Calculated properties

* Al₃Ca₂Ga₅ (P4̄m2, no. 115), neutral antisite aluminum on the gallium sublattice (Al_Ga) (site 3 of 4), 30-atom cell, from the pure elements: SOGGA (remark: doubtful: it includes the strain energy of another functional's geometry) formation energy 0.24 eV
* TaMo3SSe7 (P3m1), neutral S interstitial, 36-atom cell, from the pure elements: r2SCAN+D3(BJ) formation energy 1.51 eV
* wurtzite zinc telluride, neutral tellurium vacancy (V_Te), Te-rich: r2SCAN+rVV10 formation energy 3.52 eV
* Pt5AlSn (P4/mmm), neutral Pt vacancy (11-fold site), 28-atom cell, from the pure elements: r2SCAN+SOC (remark: doubtful: it includes the strain energy of another functional's geometry) formation energy 1.29 eV
* AsIn₄NP₂ (Pm, no. 6), neutral antisite arsenic on the nitrogen sublattice (As_N), 32-atom cell, from the pure elements: GGA-PBEsol formation energy -1.48 eV
* In₂N₃Sc (Immm, no. 71), neutral antisite scandium on the indium sublattice (Sc_In), 30-atom cell, from the pure elements: GGA-PBEsol formation energy -4.44 eV
* α-diniobium carbide (Pnma, no. 62), neutral niobium vacancy (V_Nb), site 4c at 0.2 0.25 0.73, Nb-rich: r²SCAN formation energy 4.98 eV
* CaRhSn2 (Cmcm), neutral Ca vacancy, Ca-rich: r²SCAN formation energy 2.58 eV
* Ge₃Mo₈Si₃Ti₂ (P1, no. 1), neutral titanium vacancy (V_Ti), 32-atom cell, from the pure elements: PET-OMat-S (machine-learned potential) formation energy 2.50 eV
* HfMoCr4 (F-43m), neutral Hf vacancy, 24-atom cell, from the pure elements: HSE (remark: doubtful: it includes the strain energy of another functional's geometry) formation energy 4.29 eV
* lanthanum sulfide (C2/m, no. 12), neutral sulfur vacancy (V_S) (site 2 of 2), 30-atom cell, La-rich: r²SCAN formation energy 0.90 eV
* Co₉Se₈ (I4/mmm, no. 139), neutral selenium vacancy (V_Se) (5-fold site), 34-atom cell, Co-rich: SCAN+rVV10 (remark: doubtful: it includes the strain energy of another functional's geometry) formation energy 1.76 eV
* CdO₂Se₂Sr₂Zn (P3m1, no. 156), neutral oxygen vacancy (V_O), site 1c at 2/3 1/3 0.54, O-rich: r²SCAN formation energy 4.05 eV
* Al₆As₆GaP (R3m, no. 160), neutral antisite phosphorus on the aluminum sublattice (P_Al) (site 5 of 6), 42-atom cell, from the pure elements: PET-MAD-S 1.6 (machine-learned potential) formation energy 2.88 eV
* AgAl₃Mn₂ (P4/mmm, no. 123), neutral antisite aluminum on the manganese sublattice (Al_Mn), 24-atom cell, from the pure elements: mBEEF (remark: doubtful: it includes the strain energy of another functional's geometry) formation energy 0.59 eV
* AlCu₂Pt₄Ru (P4/mmm, no. 123), neutral antisite aluminum on the ruthenium sublattice (Al_Ru), 32-atom cell, from the pure elements: r²SCAN formation energy -3.24 eV
* Mg2InPN4 (Pmn21), neutral N vacancy, N-rich: r²SCAN formation energy 3.40 eV
* AlPt₆Sc (P4/mmm, no. 123), neutral interstitial boron (Bᵢ), 32-atom cell, from the pure elements: rev-vdW-DF2 (remark: doubtful: it includes the strain energy of another functional's geometry) formation energy 0.09 eV
* C₃Ge₃Si₅Sn (Pmm2, no. 25), neutral antisite tin on the silicon sublattice (Sn_Si) (site 4 of 5), 48-atom cell, from the pure elements: r2SCAN+SOC (remark: doubtful: it includes the strain energy of another functional's geometry) formation energy 0.70 eV
* Al₅InN₆ (P3m1, no. 156), neutral indium vacancy (V_In), 48-atom cell, from the pure elements: GGA-PBEsol formation energy 5.26 eV
* dicalcium ruthenate (Pbca, no. 61), neutral ruthenium vacancy (V_Ru), Ru-rich: r²SCAN formation energy 2.12 eV
* T′-La438, neutral oxygen vacancy (V_O), site 4d at 0 0.5 0.25, O-rich: r2SCAN+U formation energy 4.74 eV
* MgMnSi (P4/nmm, no. 129), neutral silicon vacancy (V_Si), 24-atom cell, from the pure elements: SevenNet-0 (machine-learned potential) formation energy 2.07 eV
* AuMgO₆Se₂ (P1̄, no. 2), neutral oxygen vacancy (V_O) (2-fold site), 30-atom cell, from the pure elements: HSE (remark: doubtful: it includes the strain energy of another functional's geometry) formation energy 1.00 eV
* Ni₉Si₂Zn (P4/mmm, no. 123), neutral zinc vacancy (V_Zn), 48-atom cell, from the pure elements: r²SCAN formation energy 2.40 eV
* Ba₃Mg₄Sr (P4/mmm, no. 123), neutral interstitial hydrogen (Hᵢ), 32-atom cell, from the pure elements: r²SCAN formation energy -0.51 eV
* GeHf₃O₈ (P4̄3m, no. 215), neutral germanium vacancy (V_Ge), Ge-rich: r²SCAN formation energy 10.68 eV
* delafossite AgO₂Sc, neutral oxygen vacancy (V_O), O-rich: r²SCAN formation energy 4.76 eV
* C₄Ta₃Ti (Pm3̄m, no. 221), neutral tantalum vacancy (V_Ta), Ta-rich: r²SCAN formation energy 4.67 eV
* C₂Nb₃Ta (Pmn2₁, no. 31), neutral carbon vacancy (V_C) (next to 4 Nb and 2 Ta), 24-atom cell, from the pure elements: r2SCAN+SOC formation energy 3.35 eV
* Ge₂LuO₈Ta (I4̄, no. 82), neutral germanium vacancy (V_Ge) (site 1 of 2), 24-atom cell, from the pure elements: r²SCAN formation energy 10.09 eV
* AgIrMo₅Ti (Pmm2, no. 25), neutral molybdenum vacancy (V_Mo) (site 1 of 3), 32-atom cell, from the pure elements: HSE (remark: doubtful: it includes the strain energy of another functional's geometry) formation energy 2.21 eV